Compound, Space group, Functional, Remark, Result
Sn3HfO8, #3, MACE-MPA-0 (machine-learned potential), -, cell volume (12 atoms) 148.2 Å³; volume per atom 12.35 Å³
Be2CdPbSe4, I-4, DFT (r2SCAN), -, cell volume (Z = 2) 381.3 Å³
Pd3Se2, R32, r²SCAN+rVV10, -, cell volume (hexagonal axes) 279.0 Å³; number of formula units Z 3; volume per atom 18.60 Å³
rutile TiO2, P42/mnm, optB88-vdW, -, cell volume (Z = 2) 63.30 Å³; volume per atom 10.55 Å³
Ir6ZrHfB, #99, SevenNet-0 (machine-learned potential), -, cell volume (Z = 1) 134.6 Å³; volume per atom 14.96 Å³
NbTi3C4, #65, DFT (r2SCAN), -, cell volume (Z = 2) 166.9 Å³; volume per atom 10.43 Å³
Ni2SiO4, Fd-3m, r²SCAN+U+rVV10, -, cell volume (56 atoms) 519.1 Å³
Cu2CdSiS4, Ama2, MACE-MPA-0 (machine-learned potential), -, cell volume 658.9 Å³; number of atoms in the cell 32
wurtzite CdSe, P63mc, DFT (r2SCAN), -, cell volume 115.0 Å³; number of formula units Z 2
In2SiSe, #122, DFT (r2SCAN), -, cell volume 463.0 Å³; number of formula units Z 4
Tb2Rh6Si, Fm-3m, DFT (r2SCAN), -, cell volume (36 atoms) 590.8 Å³; volume per atom 16.41 Å³
Ru2GeSn, #123, optB88-vdW, -, cell volume (4 atoms) 64.27 Å³
PoTe2, #164, r²SCAN+D4, -, cell volume (Z = 1) 107.5 Å³; volume per atom 35.83 Å³
Cu3AgAl3, P1, SOGGA, -, cell volume (Z = 1) 94.58 Å³
SnRu2Se4, P1, r²SCAN+rVV10, -, cell volume (Z = 11) 1495 Å³; volume per atom 19.42 Å³
VHf2N3, #164, DFT (PBE), doubtful, cell volume 64.71 Å³; number of atoms in the cell 6
Ba6TiO8, Fm-3m, hybrid DFT (HSE06), -, cell volume (Z = 4) 1198 Å³; volume per atom 19.97 Å³
platinum ditelluride, #164, vdW-DF-C09, -, cell volume (3 atoms) 75.04 Å³; volume per atom 25.01 Å³
Pb2Zn2Se3Te, R3m, r²SCAN+rVV10, -, cell volume (hexagonal axes) 740.1 Å³; number of formula units Z 3; volume per atom 30.84 Å³
VMoS2Se2, #156, optB86b-vdW, -, cell volume 112.8 Å³; number of atoms in the cell 6; volume per atom 18.80 Å³
Zn2HgS3, #186, Stillinger-Weber (force field), -, cell volume (Z = 2) 257.7 Å³; volume per atom 21.48 Å³
Y11Ga20TiO48, F222, DFT (PBEsol), -, cell volume (Z = 4) 3654 Å³
LiScIrSb, F-43m, DFT (PBE), -, cell volume 268.6 Å³; number of atoms in the cell 16; volume per atom 16.79 Å³
InSr2Sb2F, #132, r²SCAN+rVV10, -, cell volume (Z = 2) 355.0 Å³